r2SCAN+rVV10 predicts that AuBe5-type HfNi5 has a volume of the conventional unit cell (Z = 4) of 285.4 Å³ and a volume per atom of 11.89 Å³.
r2SCAN meta-GGA predicts that Hf3Os2CuBe in I4mm has a cell volume V (Z = 2) of 225.4 Å³ and a volume per atom of 16.10 Å³.
r2SCAN meta-GGA gives CaPb2Te3 in P-3m1 a unit-cell volume of 205.8 Å³, a number of atoms in the cell of 6 and a volume per atom of 34.30 Å³.
DFT (PBEsol) gives YbGeP2 in P3m1 a cell volume V (Z = 1) of 94.72 Å³ and a volume per atom of 23.68 Å³.
r2SCAN meta-GGA gives Ca3CoO6 in Fm-3m a unit cell volume of 496.1 Å³ and a number of formula units Z of 4.
DFT (PBE) gives SiC (silicon carbide) in P3m1 a unit-cell volume of 64.07 Å³ and a number of formula units Z of 3.
DFT (PBE) gives Y3Ni6Si2 in Im-3m a unit-cell volume (44 atoms) of 673.6 Å³.
r2SCAN meta-GGA gives NbNi12Sn3 in P4/mmm a unit-cell volume (16 atoms) of 198.6 Å³.
PET-MAD (a learned potential that was trained on r2SCAN), at its own relaxed structure and not DFT's predicts that tetragonal WSi2 in I4/mmm has a cell volume V of 79.98 Å³ and a number of atoms in the cell of 6.
SevenNet-l3i5 (machine-learned potential) gives Sc2BiO in P4/nmm a unit cell volume (8 atoms) of 151.3 Å³.
r2SCAN meta-GGA gives V4Mo3Tc in R-3m a unit cell volume (hexagonal axes, 24 atoms) of 338.6 Å³.
r2SCAN meta-GGA predicts that LiPdCdIn in F-43m has a cell volume (16 atoms) of 275.8 Å³.
DFT (PBE) predicts that Pb3HfTi2O9 in Cmmm has a unit cell volume (30 atoms) of 394.9 Å³.
r2SCAN+rVV10 predicts that V3Te2Se in Pmmn has a unit cell volume of 505.9 Å³, a number of atoms in the cell of 24 and a volume per atom of 21.08 Å³.
PBE+D3(BJ) predicts that Pt3TeSe5 in Cm has a unit cell volume of 368.9 Å³ and a number of atoms in the cell of 18.
DFT (PBEsol) gives cubic K2AgSbCl6 a unit cell volume of 1151 Å³ and a number of atoms in the cell of 40.
r2SCAN meta-GGA predicts that NaCaBiN2 in Pmmm has a volume of the unit cell (5 atoms) of 119.0 Å³ and a volume per atom of 23.80 Å³.
PBEsol+D3(BJ) predicts that CaZnAsI in R-3m has a unit cell volume (hexagonal axes) of 600.7 Å³, a number of formula units Z of 6 and a volume per atom of 25.03 Å³.
r2SCAN meta-GGA gives CsMgP in P4/nmm a unit-cell volume of 175.5 Å³, a number of formula units Z of 2 and a volume per atom of 29.25 Å³.
r2SCAN meta-GGA predicts that YPtAs in P63/mmc has a volume of the unit cell (12 atoms) of 242.2 Å³.
PET-OMat-S (machine-learned potential) gives YZr5Al4 in P4/mmm a volume of the conventional unit cell of 208.0 Å³ and a number of atoms in the cell of 10.
optB88-vdW predicts that Pb4GeS3Se2 in I4mm has a cell volume of 567.4 Å³ and a number of formula units Z of 2.
r2SCAN+rVV10 predicts that Ag2InS2I in Cmc21 has a conventional cell volume of 647.3 Å³ and a number of formula units Z of 4.
DFT (PBEsol) gives InAlSb2 in P3m1 a unit cell volume (4 atoms) of 126.7 Å³.
MACE-MPA-0 (machine-learned potential) predicts that BaCaTi2O6 in R3m has a unit cell volume (hexagonal axes) of 381.9 Å³ and a number of formula units Z of 3.
rigid-ion Morse (force field) predicts that SiO2 in Ima2 (remark: doubtful) has a unit cell volume (Z = 8) of 455.4 Å³.
r2SCAN meta-GGA predicts that TiIn3 in I4/mmm has a unit cell volume (8 atoms) of 168.1 Å³.
PBE+U predicts that Co2PbF10 in C2 has a unit cell volume (26 atoms) of 387.7 Å³.
r2SCAN+rVV10 predicts that Li5Sc2TaSb16O32 in C222 has a unit cell volume of 1687 Å³ and a number of atoms in the cell of 112.
r2SCANh predicts that YHfTaO6 in P312 has a cell volume V of 117.9 Å³ and a number of atoms in the cell of 9.
r2SCAN+rVV10 gives Cu2SnSe2S in Cc a unit cell volume (24 atoms) of 523.0 Å³.
DFT (PBEsol) predicts that B3 beryllium telluride has a cell volume V (Z = 4) of 176.3 Å³.